Calculated properties

CoCu₃Ni₃ (Imm2) by HSE (remark: another spin order may be lower) => magnetic moment 4.28 μB per formula unit